Calculated properties

Formula  Symmetry  Functional  Result
ZnTe  F-43m  GGA-PBEsol  unit-cell volume 223.2 Å³; number of formula units Z 4; volume per atom 27.90 Å³
Si3GeO8  C2  MACE-MPA-0 (machine-learned potential)  unit cell volume 376.9 Å³; number of formula units Z 2
Ti2TaCo  I4/mmm  PET-OMat-S (machine-learned potential)  cell volume (Z = 4) 246.4 Å³
BaMg2Cu  R3m  GGA-PBEsol  cell volume (hexagonal axes, 12 atoms) 336.2 Å³